DFT results

| Formula | Space group | System | Functional | Remark | Heat of formation [eV per atom] |
|---|---|---|---|---|---|
| Sc2GeSe4 | #1 | P1 ordering, 61% unlike pairs | PET-OMat-S (machine-learned potential) | - | -1.2 |
| AgCuOsCl6 | #163 | - | r²SCAN | - | -0.6 |
| MnHfH6 | #166 | - | RPA@PBEsol | doubtful: it includes the strain energy of another functional's geometry | 0.1 |
| Ca3La2N4 | #12 | - | r²SCAN | - | -1.1 |
| Tl2SnSeTe | #11 | - | r²SCAN | - | -0.4 |
| B4PAsBiSb | Pm | - | PET-MAD-S 1.6 (machine-learned potential) | - | 0.3 |
| Mg6Ag2Al | #71 | - | r²SCAN | - | -0.1 |
| YHfTaO6 | #163 | - | SevenNet-l3i5 (machine-learned potential) | - | -3.3 |
| Ac5O4(TeO3)2I3 | #12 | - | r²SCAN | - | -2.7 |
| ReGaSi | #129 | - | PET-OMAD-S (machine-learned potential) | - | -0.4 |
| TlAtO3 | #160 | - | r²SCAN | - | -0.5 |
| Li4Pu3S8 | #166 | - | r²SCAN | - | -1.6 |
| Zr12TiAl3 | #123 | - | r²SCAN | - | -0.2 |
| K4Ge(P2S6)2 | #15 | - | r2SCAN+D3 | - | -0.8 |
| Zr2B3 | Cmcm | - | HSE | - | -1.0 |
| NbCuZnAl | #47 | - | r²SCAN | - | -0.2 |
| TlAlPAs | #160 | - | r²SCAN | - | -0.2 |
| As4Se5 | #11 | - | r2SCAN+D4 | doubtful: it includes the strain energy of another functional's geometry | -0.1 |
| AuClF2 | Pnna | - | r2SCAN+rVV10 | - | -0.9 |
| MgNb6O16 | #1 | ISPIN = 1 | r²SCAN | - | -2.9 |
| Ni3Sn-type MoRh3 | - | - | r²SCAN | - | -0.3 |
| LaIrIn3 | I4mm | - | N12 | - | -0.4 |
| TiMo(PO4)3 | R-3 | - | r²SCAN | - | -2.5 |
| AgCrMo2O8 | #164 | - | r2SCAN+U | - | -1.8 |